Q: What does r2SCAN give for CuTe4YZn2 in R3m, no. 160?
A: The unit cell volume (hexagonal axes) is 681.6 Å³ and the number of formula units Z is 3.

Task: estimate the PET-MAD-S 1.6 (machine-learned potential) result for CdZnSSe in P63mc.
Answer: unit cell volume 192.1 Å³, number of formula units Z 2 and volume per atom 24.01 Å³

Q: What does PET-OMAD-S (machine-learned potential) give for CPTaW in P3m1, no. 156?
A: The unit cell volume is 63.10 Å³ and the number of formula units Z is 1.

Task: estimate the MACE-MPA-0 (machine-learned potential) result for quaternary Heusler CoMnRhSn.
Answer: unit cell volume 235.5 Å³ and number of atoms in the cell 16

Q: What does r2SCAN give for BaCs2Si2SrTe6 in C2, no. 5?
A: The unit cell volume is 1068 Å³ and the number of formula units Z is 2.

Q: What does MACE-MPA-0 (machine-learned potential) give for Ag3Pd in P-6m2, no. 187?
A: The unit cell volume (Z = 1) is 69.03 Å³.

Q: What does r2SCAN+rVV10 give for La2Cu2Sb3As in I4mm?
A: The unit cell volume is 379.4 Å³ and the number of formula units Z is 2.

Q: What does r2SCAN give for La2Mn3RuSi4 in C2/m?
A: The unit cell volume (Z = 4) is 726.8 Å³.

Task: estimate the r2SCAN+U result for Co3Li7O10 in C2/m, no. 12.
Answer: unit cell volume 318.8 Å³, number of atoms in the cell 40 and volume per atom 7.970 Å³

Q: What does PBEsol give for AgPS in Pnma?
A: The unit cell volume (12 atoms) is 240.7 Å³ and the volume per atom is 20.06 Å³.

Q: What does RPBE give for Ruddlesden-Popper Ba2SnO4 in I4/mmm?
A: The unit cell volume (14 atoms) is 247.3 Å³.

Q: What does GFN1-xTB (tight binding) give for B2NP in P-6m2, no. 187 (remark: doubtful: it relaxed to a cell whose proportions differ from the given one's by over 8%)?
A: The unit cell volume is 46.95 Å³, the number of formula units Z is 1 and the volume per atom is 11.74 Å³.

Task: estimate the GFN1-xTB (tight binding) result for Sn7Ge in P-43m.
Answer: unit cell volume 261.2 Å³ and number of formula units Z 1

Task: estimate the PBEsol result for Rb2MnHgF6 in Fm-3m.
Answer: unit cell volume 669.6 Å³ and number of atoms in the cell 40

Q: What does r2SCAN give for Cu3Ni2Zr in P6/mmm, no. 191?
A: The unit cell volume (Z = 1) is 78.48 Å³.

Q: What does SevenNet-l3i5 (machine-learned potential) give for RbHg4Bi3 in P4/mmm?
A: The unit cell volume (8 atoms) is 278.0 Å³ and the volume per atom is 34.75 Å³.

Task: estimate the PBE0 result for In3Pd2 in P-3m1, no. 164.
Answer: unit cell volume (Z = 1) 100.1 Å³ and volume per atom 20.01 Å³

Task: estimate the r2SCAN+U result for Hf2NiO5 in Pc, no. 7.
Answer: unit cell volume (Z = 8) 743.7 Å³

Q: What does SevenNet-0+D3(BJ) (machine-learned potential) give for Li2AgAuS2 in C2/m?
A: The unit cell volume is 218.5 Å³ and the number of atoms in the cell is 12.

Task: estimate the HSE06 result for CuCdO2 in P2/c.
Answer: unit cell volume (24 atoms) 281.3 Å³

Q: What does LDA+U give for O8SiSn2Ti in P-1, no. 2?
A: The unit cell volume (12 atoms) is 125.4 Å³.

Q: What does r2SCAN give for Pt2Ge in I4/mmm?
A: The unit cell volume (Z = 2) is 99.66 Å³.

Task: estimate the r2SCAN+rVV10 result for K2Li2SnTe4 in Fmm2, no. 42.
Answer: unit cell volume 1123 Å³ and number of formula units Z 4

Task: estimate the MACE-MPA-0 (machine-learned potential) result for CdMg4O5 in Immm, no. 71.
Answer: unit cell volume 210.6 Å³, number of formula units Z 2 and volume per atom 10.53 Å³